Calculated properties

CsPbPuCl6 (No. 1) was studied in r2SCAN+rVV10, where its conduction-band density-of-states effective mass equals 18 m₀, its conduction band effective density of states Nc at 300 K equals 1.9e+21 cm^-3, its energy separation to the next conduction band of the same spin equals 0.05 eV, its exchange splitting between the conduction band minima of the two spin channels equals 1.42 eV, its mdh* equals 23 m₀ and its 300 K effective density of valence-band states NV equals 2.8e+21 cm^-3.